Computed values

Sc5Si3 in P6_3/mcm, hexagonal by r2SCAN meta-GGA => ωp 1.8 eV, RMS Fermi speed 0.20 ×10⁶ m/s, electronic density of states N(EF) for both spin directions 0.62 per eV per atom, electron–phonon coupling constant λ 0.28, transport e-ph coupling strength (λtr) 0.33, phonon energy at which the cumulative transport electron-phonon coupling reaches half its total 21 meV
LiEuGaF6 in P-31c, trigonal by r2SCAN shifted to the HSE06 gap => computed absorption threshold measured from the band-gap energy 1.75 eV, energy at which direct absorption first reaches 10 per micrometre 5.19 eV, direct optical absorption coefficient α at λ = 589 nm 0.00 per μm, maximum theoretical PV efficiency for a 0.5-micrometer-thick absorber (direct absorption only) 5.0 %
CoAg4Cu5 in P3m1, trigonal by r2SCAN meta-GGA => optical reflectivity at a wavelength of 589 nm 72.78 %, optical constant n at 589 nm 1.227, extinction coefficient κ (λ = 589 nm) 3.616, optical constant n at 193 nm 0.946, extinction coefficient κ (λ = 193 nm) 1.497
cristobalite-like GeSe2 in I-42d, tetragonal, Sb(Ge) center, at the defect's most favorable μ limit by r2SCAN+rVV10 with HSE06 band edges => defect formation enthalpy with the Fermi energy at midgap 1.00 eV
Ti2V2SiGe in I4mm, on the lattice of Hf2V2SiGe by GAM => density of states N(E) averaged over approximately EF ± 0.2 eV 0.619 states/eV per atom
ordered TiFe2Ga0.5Al0.5 in P4/mmm, tetragonal by r2SCAN meta-GGA => net magnetic moment μ 0.29 μ_B/atom
amorphous Nb28.57O71.43, H(O) center, site mean, εF = ε_VBM, chemical potentials taken from the total energies of the H2 and O2 molecules by HSE06 hybrid DFT (remark: this method failed its lab check; a learned potential made the glass) => ΔHf of the defect, charge state +1 0.34 eV, ΔHf of the defect, charge state 0 4.22 eV
GaS in P-6m2, hexagonal, P(S) center, on the 2i site with fractional coordinates 2/3, 1/3, 0.15 by r2SCAN+rVV10 with HSE06 band edges => trap level Et − Ev (−1/0) 0.53 eV, trap depth Ec − Et (−1/0) 1.87 eV
MnTiSnO6 in P42nm by r2SCAN+U shifted to the HSE06 gap => computed absorption threshold measured from the band-gap energy 0.70 eV, energy at which direct absorption first reaches 10 per micrometre 3.67 eV, direct optical absorption coefficient α at λ = 589 nm 0.00 per μm, maximum theoretical PV efficiency for a 0.5-micrometer-thick absorber (direct absorption only) 2.6 %
Rb2GeF6 in P6_3mc, hexagonal by r2SCAN meta-GGA => density 4.06 g/cm^3, energy above the convex hull of competing phases -63 meV per atom, atomisation energy per atom 4.19 eV atom⁻¹
RbMgAlS3 in Cmcm, orthorhombic by r2SCAN meta-GGA => Rb-site Vzz 3.49 ×10²¹ V/m², asymmetry parameter of the electric field gradient at Rb 0.62, abs(CQ) for Rb 11.3 MHz, Rb NQR frequency ν_NQR (highest line) 5.98 MHz, Mg-site Vzz 1.45 ×10²¹ V/m², asymmetry parameter of the electric field gradient at Mg 0.10
C12H12I3N2Sb in P-1 by r2SCAN+rVV10 => Sb-site Vzz 18.2 ×10²¹ V/m², asymmetry parameter of the electric field gradient at Sb 0.34, abs(CQ) for Sb 239 MHz, Sb NQR frequency ν_NQR (highest line) 70.2 MHz
Ba3Sr2Ge2N6 in C2/c, monoclinic by HSE06 hybrid DFT => computed E_gap 2.46 eV
Ca4Pt2Zn3 in C2/m, monoclinic by r2SCAN meta-GGA => spectral width of the indefinite-permittivity range 0.00 eV, interband ε2 averaged over 800–2500 nm 35
CoRuO2(BO3) in C222_1, orthorhombic by r2SCAN+U => formation energy per atom -1.59 eV atom⁻¹
GeH4 in Pmma, orthorhombic by DFT-LDA (remark: doubtful: it includes the strain energy of another functional's geometry) => relative energy E_rel (reference: P212121 structure) 156.5 meV per atom
Rb2PdIBr3 in Amm2, orthorhombic by r2SCAN+rVV10 => formation energy per atom -1.27 eV atom⁻¹
crystalline Ta3V gate electrode on a-Al2O3, with 7 O/nm² at the interface by r2SCAN meta-GGA (remark: a learned potential made the glass) => electrode work function (WF) after interface cleavage 4.669 eV, unrelaxed work of separation 1.559 J m⁻²
double perovskite Sr2InOsO6 by r2SCAN meta-GGA => second-order elastic constant C44 75.5 GPa, second-order elastic constant C55 69.6 GPa, second-order elastic constant C66 74.6 GPa, second-order elastic constant C15 -4.0 GPa, second-order elastic constant C25 0.6 GPa, second-order elastic constant C35 1.0 GPa
PbV6O11 in C2/m, monoclinic by r2SCAN+U => ⟨q_Bader⟩(Pb) 1.45 e, ⟨q_Bader⟩(V) 2.04 e, ⟨q_Bader⟩(O) -1.24 e
PtGaTaO6 in P4_2nm, tetragonal, at a temperature of 600 K by r2SCAN meta-GGA => heat-carrier mean free path (median) 40 nm, median group velocity of heat-carrying phonons 3.1 km s⁻¹, median τ of heat-carrying phonons 10 ps
Cu3Au-type VPt3, (2 1 1) facet by r2SCAN meta-GGA => electron work function 4.92 eV
AgCu2O2(SO4)2 in C2/m, monoclinic by r2SCAN meta-GGA => DOS at EF 0.064 per eV per atom
FrAgCu2S2 in C2/c, monoclinic, C2/c-ordered by r2SCAN meta-GGA => density 4.864 g/cm^3, mean NN distance 2.446 angstrom, unit-cell edge length a 9.489 angstrom, unit cell dimension b 5.623 angstrom, cell length c 13.37 angstrom, β angle of the conventional unit cell 91.12 degrees